Simulation summary

[r2SCAN+D4] Ge2AsS2 (C2/m): theoretical density = 3.85 g/cm³, energy relative to competing phases = 48 meV atom⁻¹
[r²SCAN] CaFe2PtO6 (R3): theoretical density = 6.62 g/cm³, energy relative to competing phases = 76 meV atom⁻¹, cohesive energy of the solid = 5.08 eV atom⁻¹
[r²SCAN] YbMn2Si2 (I4/mmm): theoretical density = 6.74 g/cm³, energy relative to competing phases = -65 meV atom⁻¹, cohesive energy of the solid = 4.14 eV atom⁻¹, total DOS at the Fermi energy = 0.56 per eV per atom
[GGA-PBE] ScF3 (Pm-3m): theoretical density = 2.52 g/cm³, energy relative to competing phases = -3966 meV atom⁻¹, cohesive energy of the solid = 5.87 eV atom⁻¹; vs expt.: density 2.5 g/cm³, cohesive energy 5.86 eV per atom (heats of formation)
[r2SCAN+rVV10] Cs2BiCl5 (C2/m): theoretical density = 4.03 g/cm³, cohesive energy of the solid = 3.20 eV atom⁻¹
[r²SCAN] FeCrO3 (R-3): theoretical density = 5.28 g/cm³, energy relative to competing phases = 19 meV atom⁻¹, cohesive energy of the solid = 5.38 eV atom⁻¹; vs expt.: FeCrO3 (R-3c): density 5 g/cm³
[r²SCAN] RaPd3 (R-3m): theoretical density = 10.68 g/cm³, energy relative to competing phases = -1 meV atom⁻¹, cohesive energy of the solid = 3.84 eV atom⁻¹, total DOS at the Fermi energy = 0.69 per eV per atom
[r²SCAN] LuNiAl2 (Cmcm): theoretical density = 7.14 g/cm³, energy relative to competing phases = -42 meV atom⁻¹, cohesive energy of the solid = 4.72 eV atom⁻¹, total DOS at the Fermi energy = 0.38 per eV per atom
[r2SCAN+rVV10] RbHCl2 (Pnnm): theoretical density = 2.11 g/cm³, cohesive energy of the solid = 2.91 eV atom⁻¹
[r²SCAN] Ba2CuReO6 (Fm-3m): theoretical density = 7.56 g/cm³, cohesive energy of the solid = 5.50 eV atom⁻¹
[r²SCAN] V2H2O (P-3m1), spin-unpolarized: theoretical density = 5.53 g/cm³, cohesive energy of the solid = 4.19 eV atom⁻¹, total DOS at the Fermi energy = 0.789 per eV per atom
[r2SCAN+rVV10] RhPb2 (I4/mcm): theoretical density = 13.15 g/cm³, energy relative to competing phases = -3 meV atom⁻¹, cohesive energy of the solid = 4.13 eV atom⁻¹, total DOS at the Fermi energy = 0.48 per eV per atom